Simulation summary

1. cubic TaNb6Ga [#200]: DFT-r2SCAN shear modulus G 70.8 GPa, Young's modulus (Y) 187 GPa, Poisson's coefficient ν 0.32, ρ 9.43 g/cc, bulk modulus under hydrostatic loading 177 GPa, universal anisotropy factor A_U 0.01
2. triclinic SrFe2(P2O7)2 [#2]: r2SCAN+U shear modulus G 45.4 GPa, Young's modulus (Y) 114 GPa, Poisson's coefficient ν 0.25, ρ 3.52 g/cc, bulk modulus under hydrostatic loading 68.9 GPa, universal anisotropy factor A_U 1.3
3. orthorhombic FeNb4Te4 [#55]: r2SCAN+rVV10 shear modulus G 19.2 GPa, Young's modulus (Y) 47.3 GPa, Poisson's coefficient ν 0.23, ρ 6.65 g/cc, bulk modulus under hydrostatic loading 22.2 GPa, universal anisotropy factor A_U 3.7
4. rhombohedral Sc2NiRu3 [#166]: DFT-r2SCAN shear modulus G 65.9 GPa, Young's modulus (Y) 177 GPa, Poisson's coefficient ν 0.35, ρ 8.09 g/cc, bulk modulus under hydrostatic loading 191 GPa, universal anisotropy factor A_U 0.61
5. MnFeTe2 [P-4m2]: r2SCAN+rVV10 shear modulus G 13.0 GPa, Young's modulus (Y) 31.9 GPa, Poisson's coefficient ν 0.23, ρ 5.68 g/cc, bulk modulus under hydrostatic loading 19.2 GPa, universal anisotropy factor A_U 0.52
6. monoclinic LaFeSi2 [#11]: DFT-r2SCAN shear modulus G 60.7 GPa, Young's modulus (Y) 150 GPa, Poisson's coefficient ν 0.23, ρ 5.64 g/cc, bulk modulus under hydrostatic loading 93.8 GPa, universal anisotropy factor A_U 0.32
7. tetragonal CoRh2Ir [#139]: DFT-r2SCAN shear modulus G 153 GPa, Young's modulus (Y) 385 GPa, Poisson's coefficient ν 0.26, ρ 14.3 g/cc, bulk modulus under hydrostatic loading 271 GPa, universal anisotropy factor A_U 0.47
8. CaAg3Ni4O12 [Im-3]: r2SCAN+U shear modulus G 90.6 GPa, Young's modulus (Y) 233 GPa, Poisson's coefficient ν 0.28, ρ 6.60 g/cc, bulk modulus under hydrostatic loading 179 GPa, universal anisotropy factor A_U 0.00
9. Gd3NTe3 [Pnma]: r2SCAN+rVV10 shear modulus G 26 GPa, Young's modulus (Y) 68 GPa
10. tetragonal AgGa5S8 [#111]: DFT-r2SCAN shear modulus G 23 GPa, Young's modulus (Y) 59 GPa
11. orthorhombic Cu2SnTe2S [#44]: r2SCAN+rVV10 shear modulus G 23 GPa, Young's modulus (Y) 62 GPa
12. triclinic Hf3MoMn8 [#1]: DFT-r2SCAN shear modulus G 91.1 GPa, Young's modulus (Y) 205 GPa, Poisson's coefficient ν 0.12, ρ 9.73 g/cc, bulk modulus under hydrostatic loading 90.6 GPa, universal anisotropy factor A_U 0.04